Calculated properties

Pd2Al (space group Pnma), Fe substituting for Pd (site 2 of 2), 1 in 16
functional: r2SCAN
energy of substitution: 1.46 eV

calcium lanthanum titanium oxide (CaLa₂TiO₆) (space group R3̄, #148)
functional: r2SCAN
V_zz(O): 1.89 ×10²¹ V/m²
electric field gradient asymmetry η at the oxygen nucleus: 0.81
magnitude of the O quadrupole coupling constant: 1.17 MHz
maximum oxygen nuclear quadrupole resonance (NQR) frequency: 0.319 MHz

vanadium chromium carbide (V₂Cr₂C₃) (space group R3̄m, #166), double counting: fixed, bands: r2scan, kelvin: 600
functional: r2SCAN+DMFT at 600 K with a fixed double counting, paramagnetic
DMFT bandgap E_g in the PM phase: 0.0 eV
correlation-induced mass enhancement calculated with DMFT: 1.31
γ per formula unit (DMFT): 11.9 mJ/(mol K²)
largest long-lived local moment of the paramagnet along a single axis from dynamical mean-field theory: 0.32 μB
largest DMFT instantaneous on-site magnetic moment (z component): 1.97 μB

intermetallic YAu₃Ga₃ (space group P2₁/m, #11)
functional: r2SCAN
stiffness matrix element C11: 117 GPa
stiffness matrix element C12: 92.6 GPa
stiffness matrix element C13: 89.9 GPa
stiffness matrix element C22: 148 GPa
stiffness matrix element C23: 77.1 GPa
stiffness matrix element C33: 155 GPa

MoCo3Ni4 (space group I4/mmm), (100) surface, 8.7 Å film
functional: PBEsol
E_surf: 2.89 J/m^2

TbV4Fe8 (space group I4/mmm)
functional: r2SCAN+DMFT at 600 K with a fixed double counting, paramagnetic, with an assumed rate for phonons
DMFT-calculated specific electrical resistance at 600 K: 94 micro-ohm cm
thermopower S (DMFT, PM phase, 600 K): -1 uV/K

zinc molybdenum nitride (ZnMoN₂) (space group P6₃mc, #186)
functional: r2SCANh
static dielectric constant: 18.8

Ba3WO6 (space group P21/c)
functional: r2SCAN
m_e*[010]: 0.65 m_e
electron m* at 16° relative to the a axis: 0.71 m_e
m_e* at 16° from the ab-plane normal: 1.4 m_e

ordered Sc₀.₂₅Al₀.₇₅N (space group Pm, #6)
functional: PBEsol
atomic volume: 11.3 Å³ per atom

R-niobium pentoxide (space group C2/m, #12), +2% [010] uniaxial strain
functional: r2SCAN
frequency of the lowest Γ-point optical mode (negative values denote imaginary frequencies): 125.6 cm^-1
ε_∞ (isotropic average): 4.735
n_avg (long-wavelength limit, mean over directions): 2.176
measured: unstrained Nb2O5 (B, C2/c): refractive index = 2.64 (at 632.8 nm)

CaMnGe (space group P4/nmm)
functional: PBEsol+DMFT at 600 K with a fixed double counting
DMFT magnetic-ion character of the band-edge states (lesser of the two edge values, 0 if there is no gap or a broad band defines it): 0.00 %

scandium tungsten iron boride (Sc₂WFe₅B₂) (space group P4/mbm, #127)
functional: r2SCAN
Fermi-level density of states: 0.81 per eV per atom